Calculated properties

r2SCAN predicts that LiAgV2Te3 (P6_3mc, No. 186) has a total spin moment of 0.00 μB/formula unit.
HSE06 predicts that Mg2Co2Sn (P4/mbm, No. 127) (remark: doubtful: it relaxed to a cell whose proportions differ from the given one's by over 8%; other calculations of this phase find no net moment) has a net magnetic moment of 3.77 μB/formula unit.
r2SCAN predicts that La3Sb (P6_3/mmc, No. 194) (remark: the magnetic order is undecided) has a total magnetization per formula unit of 0.5 Bohr magnetons.
vdW-DF-cx gives L21 Ru2MnGe (remark: in its own antiferromagnetic order) a magnetic moment of 0.00 μB per formula unit.
PBE gives Li2AgBi (F-43m, No. 216) a total spin moment per formula unit of 0.00 μB.
r2SCAN predicts that Ti4Mn2In5 (P2/m) has a magnetic moment of 0.00 μB per formula unit.
r2SCAN gives Be2PN3 (Imm2, No. 44) a total magnetic moment of 0.00 μB/formula unit.
r²SCAN+U gives Ba2VO(PO4)2 (C2/c, No. 15) a magnetic moment of 1.00 μB/formula unit.
r2SCAN gives BaMgSi (P4/nmm) a net magnetic moment of 0.00 μB/formula unit.
v2-sregTM predicts that iron disilicide (Fmmm, No. 69) has a total spin moment of 0.00 μB per formula unit.
PBEsol predicts that Fe3Ni3Sb2As (P-6, No. 174) (remark: not the ground state) has a magnetic moment of 6.67 μB/formula unit.
r2SCAN predicts that Ra4SrZr5O15 (R-3m, No. 166) has a magnetic moment of 0.00 μB per formula unit.